Simulation summary

When hexagonal CaMg₃Cu₂ (space group P6/mmm) is calculated with DFT (r2SCAN), the unit-cell volume is 371.0 Å³ and the number of atoms in the cell is 18.
When orthorhombic Y₃TaSe₇ (space group Cmcm) is calculated with BEEF-vdW, the unit-cell volume (Z = 4) is 1198 Å³.
We ran HSEsol on hexagonal Zr₆RuIn₂ (space group P6̄2m) and found that its unit-cell volume is 191.7 Å³ and its number of formula units Z is 1.
We ran PET-OMat-S (machine-learned potential) on cubic Pt₂SiO₄ (space group Fd3̄m) and found that its unit-cell volume (Z = 8) is 664.1 Å³ and its volume per atom is 11.86 Å³.
When monoclinic BaSrCa₂Zn₄Sn₄ (space group C2/m) is calculated with DFT (PBEsol), the unit-cell volume is 617.2 Å³ and the number of formula units Z is 2.
We ran DFT (r2SCAN) on rhombohedral RuZrNbN₂ (space group R3m) and found that its unit-cell volume (hexagonal axes, 15 atoms) is 187.0 Å³ and its volume per atom is 12.47 Å³.
We ran DFT (PBEsol) on CaNiO2 (space group P4/mmm) and found that its unit-cell volume is 44.51 Å³ and its number of formula units Z is 1.
When 3R-AgGaO₂ is calculated with r2SCAN, at 300 K with vibrations, the unit-cell volume (hexagonal axes, 12 atoms) is 145.3 Å³ and the volume per atom is 12.11 Å³.
When orthorhombic SnSiC₂ (space group Pmm2) is calculated with MS2, the unit-cell volume is 59.29 Å³, the number of formula units Z is 1 and the volume per atom is 14.82 Å³.
When tetragonal CaPt₄Be₄ (space group P4₂/n) is calculated with DFT (r2SCAN), the unit-cell volume is 259.7 Å³, the number of formula units Z is 2 and the volume per atom is 14.43 Å³.
When tetragonal CeFe₂P₂ (space group I4/mmm) is calculated with MACE-MPA-0 (machine-learned potential), the unit-cell volume is 147.5 Å³ and the number of formula units Z is 2.
We ran DFT (r2SCAN) on orthorhombic V₃GaH₂ (space group Ama2) and found that its unit-cell volume is 235.7 Å³, its number of atoms in the cell is 24 and its volume per atom is 9.820 Å³.
We ran BEEF-vdW on trigonal Nb₃WSi₂C₆ (space group P3m1) and found that its unit-cell volume (Z = 1) is 153.7 Å³.
When rhombohedral ZnVF₆ (space group R3̄m) is calculated with DFT (r2SCAN), the unit-cell volume (hexagonal axes, Z = 3) is 258.2 Å³ and the volume per atom is 10.76 Å³.
We ran hybrid DFT (HSE06) on trigonal K₂BiF₆ (space group P3̄m1) and found that its unit-cell volume (Z = 1) is 155.0 Å³ and its volume per atom is 17.23 Å³.
When RbYIn2Cl6 (space group R3) is calculated with DFT (PBEsol), the unit-cell volume (hexagonal axes, 30 atoms) is 1001 Å³ and the volume per atom is 33.36 Å³.